La2Cu3Ga4Al [P-4m2] by r²SCAN => mean Bader charge (La) 1.50 e, mean Bader charge (Cu) -0.56 e, mean Bader charge (Ga) -0.60 e, mean Bader charge (Al) 1.09 e
sodium yttrium rhenium nitride Na2YReN4 [No. 24] by r²SCAN => mean Bader charge (Na) 0.86 e, mean Bader charge (Y) 2.03 e, mean Bader charge (Re) 2.24 e, mean Bader charge (N) -1.50 e
ruthenium zinc silicide Ru4ZnSi3 [No. 123] by r²SCAN => mean Bader charge (Ru) -0.72 e, mean Bader charge (Zn) 0.52 e, mean Bader charge (Si) 0.78 e
Nb3AsTe3 [No. 176] by r²SCAN => mean Bader charge (Nb) 1.08 e, mean Bader charge (As) -1.22 e, mean Bader charge (Te) -0.68 e
potassium scandium uranium selenide K2ScUSe4 [No. 10] by r²SCAN+rVV10 => mean Bader charge (K) 0.79 e, mean Bader charge (Sc) 1.81 e, mean Bader charge (U) 1.84 e, mean Bader charge (Se) -1.31 e
PbZrO3 [Amm2] by r²SCAN => mean Bader charge (Pb) 1.38 e, mean Bader charge (Zr) 2.66 e, mean Bader charge (O) -1.35 e
copper manganese sulfide CuMnS2 [No. 122] by r²SCAN => mean Bader charge (Cu) 0.63 e, mean Bader charge (Mn) 1.25 e, mean Bader charge (S) -0.94 e
ordered Hg0.5Cd0.5Te0.5S0.5 [No. 160] by r²SCAN+rVV10 => mean Bader charge (Hg) 0.24 e, mean Bader charge (Cd) 0.88 e, mean Bader charge (Te) -0.28 e, mean Bader charge (S) -0.84 e
Cs3La2DyTe6 [C2/m] by r²SCAN+rVV10 => mean Bader charge (Cs) 0.76 e, mean Bader charge (La) 1.76 e, mean Bader charge (Dy) 1.81 e, mean Bader charge (Te) -1.27 e
MgGaBO4 [No. 63] by r²SCAN => mean Bader charge (Mg) 1.76 e, mean Bader charge (Ga) 1.94 e, mean Bader charge (B) 2.42 e, mean Bader charge (O) -1.53 e
copper cobalt chloride Cu2CoCl5 [No. 8] by r²SCAN+U+rVV10 => mean Bader charge (Cu) 0.87 e, mean Bader charge (Co) 1.23 e, mean Bader charge (Cl) -0.59 e
thallium osmium fluoride TlOsF6 [No. 166] by r²SCAN => mean Bader charge (Tl) 0.95 e, mean Bader charge (Os) 2.74 e, mean Bader charge (F) -0.61 e
copper chromium tin selenide CuCr4SnSe8 [No. 216] by r²SCAN => mean Bader charge (Cu) 0.48 e, mean Bader charge (Cr) 1.25 e, mean Bader charge (Sn) 1.11 e, mean Bader charge (Se) -0.82 e
Na2HgS2 [Pbca] by r²SCAN => mean Bader charge (Na) 0.86 e, mean Bader charge (Hg) 0.40 e, mean Bader charge (S) -1.06 e
K3AcSb2O6 [No. 164] by r²SCAN => mean Bader charge (K) 0.85 e, mean Bader charge (Ac) 2.31 e, mean Bader charge (Sb) 1.72 e, mean Bader charge (O) -1.38 e
Na2Pd(SeO3)2 [C2/m] by r²SCAN => mean Bader charge (Na) 0.89 e, mean Bader charge (Pd) 0.95 e, mean Bader charge (Se) 2.01 e, mean Bader charge (O) -1.13 e